Simulation summary

compound & symmetry & theory & remark & result \\
\hline
Cs2SrCl4 & I4/mmm & r²SCAN+rVV10 & - & magnetic moment 0.00 μB per formula unit \\
SrFeCO2 & P4/mmm & LAK & another spin order may be lower & total magnetic moment 1.87 μB per formula unit \\
Ca$_{23}$NiHf$_{4}$O$_{32}$ & Cmmm, no. 65 & r2SCAN & the magnetic order is undecided & magnetic moment 2.00 μB/formula unit \\
FeF$_{4}$ & P2$_{1}$/c, no. 14 & r²SCANh & - & total magnetization per formula unit 0.00 μ_B \\
RbTeF$_{5}$ & Ima2, no. 46 & r2SCAN & - & net magnetic moment 0.00 μB/formula unit \\
alpha-GaPO$_{4}$ & - & HSE06 & - & net magnetic moment 0.00 μB per formula unit \\
VCo$_{2}$ & Immm, no. 71 & PBEsol & another spin order may be lower & total magnetic moment 1.23 μB per formula unit \\
LaGaSe$_{2}$ & R-3m, no. 166 & r²SCAN+rVV10 & - & total magnetization per formula unit 0.00 μ_B \\